Simulation summary

| compound | symmetry | method | result | observed |
|---|---|---|---|---|
| Sc$_2$WO$_6$ | P321 | r²SCAN | frequency of the strongest IR mode 277 cm-1; intensity of the strongest IR band 2227 km/mol; total infrared intensity 13152 km/mol; highest polar LO phonon frequency 831 cm-1 | - |
| titanium(IV) oxide-II | Pbcn | r²SCAN | hole effective mass along the a axis 0.78 m0; effective mass of holes in the c direction 3.0 m0; hole effective mass along b 4.3 m0 | TiO2 (anatase, I41/amd): hole mass = 0.8 m_e |